compound  space group  theory  net moment [μB/formula unit]
monoclinic FeAsSe  P2/m  r2SCAN meta-GGA  0.01